Simulation summary

SOGGA gives W2CuPt (P4/mmm) a Drude plasma energy (mean over directions) of 6.350 eV, a Drude plasma energy (in the basal plane) of 6.591 eV, a Drude plasma energy (along c) of 5.839 eV, a resistivity times mean free path, ρλ (mean over directions) of 6.972 10⁻¹⁶ Ω m², a resistivity times mean free path, ρλ (in the basal plane) of 6.449 10⁻¹⁶ Ω m² and a resistivity times mean free path, ρλ (along c) of 8.324 10⁻¹⁶ Ω m².

DFT-PBEsol gives cubic SnAlCu4 (F-43m, #216) a Drude plasma energy (mean over directions) of 6.183 eV and a resistivity times mean free path, ρλ (mean over directions) of 12.50 10⁻¹⁶ Ω m².